First-principles data

compound  space group  system  functional  CH$_{4}$ adsorption energy ΔE$_{ads}$ in the molecular state from r2SCAN [eV]
Y3Zn3Al2  Cmcm  (001) surface  DFT (r2SCAN)  -0.23